{"compound": "FeSiB", "space_group": "#12", "method": "r²SCAN+DMFT at 600 K with a fixed double counting, paramagnetic", "DMFT bandgap Eg in the PM phase [eV]": 0.0, "largest instantaneous local magnetic moment along one axis from DMFT [μ_B]": 1.66, "largest dynamically screened local magnetic moment along a single axis in the paramagnetic phase (DMFT) [μ_B]": 0.45}
{"compound": "Mn2Al3", "space_group": "#213", "system": "double counting: fixed, bands: r2scan, kelvin: 600", "experimental value": "Mn2Al3 (phase not stated): band gap 0 eV (metallic, no gap)", "method": "r²SCAN+DMFT at 600 K with a fixed double counting, paramagnetic", "DMFT bandgap Eg in the PM phase [eV]": 0.0, "largest dynamically screened local magnetic moment along a single axis in the paramagnetic phase (DMFT) [μ_B]": 0.54, "largest instantaneous local magnetic moment along one axis from DMFT [μ_B]": 2.08}
{"compound": "MnSi2", "space_group": "#123", "system": "double counting: fixed, bands: pbesol, kelvin: 600", "method": "PBEsol+DMFT at 600 K with a fixed double counting, paramagnetic", "DMFT bandgap Eg in the PM phase [eV]": 0.0, "mass renormalisation factor within DMFT": 1.53, "Sommerfeld coefficient γ per formula unit from DMFT [mJ/(mol K²)]": 11.6, "largest dynamically screened local magnetic moment along a single axis in the paramagnetic phase (DMFT) [μ_B]": 0.47, "largest instantaneous local magnetic moment along one axis from DMFT [μ_B]": 1.83}
{"compound": "InNbS2", "space_group": "P-6m2", "method": "PBEsol+DMFT at 600 K with a fixed double counting, paramagnetic", "DMFT bandgap Eg in the PM phase [eV]": 0.0, "mass renormalisation factor within DMFT": 1.00, "Sommerfeld coefficient γ per formula unit from DMFT [mJ/(mol K²)]": 4.2, "largest instantaneous local magnetic moment along one axis from DMFT [μ_B]": 1.67, "largest dynamically screened local magnetic moment along a single axis in the paramagnetic phase (DMFT) [μ_B]": 0.00}
{"compound": "Ti2Mn3Al", "space_group": "#194", "system": "double counting: fixed, bands: pbesol, kelvin: 600", "method": "PBEsol+DMFT at 600 K with a fixed double counting, paramagnetic", "DMFT bandgap Eg in the PM phase [eV]": 0.0, "mass renormalisation factor within DMFT": 1.93, "Sommerfeld coefficient γ per formula unit from DMFT [mJ/(mol K²)]": 25.2, "largest dynamically screened local magnetic moment along a single axis in the paramagnetic phase (DMFT) [μ_B]": 0.94, "largest instantaneous local magnetic moment along one axis from DMFT [μ_B]": 2.31}
{"compound": "Fe2MoAl", "space_group": "Fm-3m", "system": "double counting: fixed, kelvin: 600", "method": "r²SCAN+DMFT at 600 K with a fixed double counting, paramagnetic", "DMFT bandgap Eg in the PM phase [eV]": 0.0}
{"compound": "ScTi2Nb5S12", "space_group": "#150", "system": "double counting: fixed, bands: pbesol, kelvin: 600", "method": "PBEsol+DMFT at 600 K with a fixed double counting, paramagnetic", "DMFT bandgap Eg in the PM phase [eV]": 0.0, "mass renormalisation factor within DMFT": 1.79, "Sommerfeld coefficient γ per formula unit from DMFT [mJ/(mol K²)]": 36.5, "largest dynamically screened local magnetic moment along a single axis in the paramagnetic phase (DMFT) [μ_B]": 0.63, "largest instantaneous local magnetic moment along one axis from DMFT [μ_B]": 1.67}
{"compound": "MnFe4Al3", "space_group": "#123", "method": "r²SCAN+DMFT at 600 K with a fixed double counting, paramagnetic", "DMFT bandgap Eg in the PM phase [eV]": 0.0, "largest instantaneous local magnetic moment along one axis from DMFT [μ_B]": 2.92, "long-time local moment from DMFT [μ_B]": 2.20}
{"compound": "Co5Ni2In11", "space_group": "#22", "system": "double counting: fixed, bands: pbesol, kelvin: 600", "method": "PBEsol+DMFT at 600 K with a fixed double counting, paramagnetic", "DMFT bandgap Eg in the PM phase [eV]": 0.0, "mass renormalisation factor within DMFT": 2.12, "Sommerfeld coefficient γ per formula unit from DMFT [mJ/(mol K²)]": 110.2, "largest dynamically screened local magnetic moment along a single axis in the paramagnetic phase (DMFT) [μ_B]": 0.93, "largest instantaneous local magnetic moment along one axis from DMFT [μ_B]": 1.61}
{"compound": "LiCr4GaC2", "space_group": "Pmma", "system": "double counting: fixed, bands: pbesol, kelvin: 600", "method": "PBEsol+DMFT at 600 K with a fixed double counting, paramagnetic", "DMFT bandgap Eg in the PM phase [eV]": 0.0, "mass renormalisation factor within DMFT": 1.59, "Sommerfeld coefficient γ per formula unit from DMFT [mJ/(mol K²)]": 32.5, "largest dynamically screened local magnetic moment along a single axis in the paramagnetic phase (DMFT) [μ_B]": 0.70, "largest instantaneous local magnetic moment along one axis from DMFT [μ_B]": 2.15}
{"compound": "TiNiSi-type MnCoSi", "method": "PBEsol+DMFT at 600 K with a fixed double counting, paramagnetic", "DMFT bandgap Eg in the PM phase [eV]": 0.0, "largest instantaneous local magnetic moment along one axis from DMFT [μ_B]": 3.23, "largest dynamically screened local magnetic moment along a single axis in the paramagnetic phase (DMFT) [μ_B]": 2.94}
{"compound": "HfFe", "space_group": "Pm-3m", "system": "double counting: fixed, bands: r2scan, kelvin: 600", "method": "r²SCAN+DMFT at 600 K with a fixed double counting, paramagnetic", "DMFT bandgap Eg in the PM phase [eV]": 0.0, "mass renormalisation factor within DMFT": 1.24, "Sommerfeld coefficient γ per formula unit from DMFT [mJ/(mol K²)]": 1.3, "largest dynamically screened local magnetic moment along a single axis in the paramagnetic phase (DMFT) [μ_B]": 0.09, "largest instantaneous local magnetic moment along one axis from DMFT [μ_B]": 1.55}